r²SCAN predicts that N2OTiZn2 in Cmc21, #36 has a hydrostatic bulk modulus of 129 GPa.
r²SCAN gives Ba3Ga2(HPO3)6 in R-3 a hydrostatic bulk modulus of 62.2 GPa.
r²SCAN predicts that Bi2Si2O7 in C2/m has a hydrostatic bulk modulus of 96.2 GPa.
r2SCAN+U predicts that double perovskite strontium ferromolybdate in I4/m, #87 has a hydrostatic bulk modulus of 170 GPa.
r²SCAN gives Ba2PdRhSr6 in Fm-3m, #225 a hydrostatic bulk modulus of 19.5 GPa.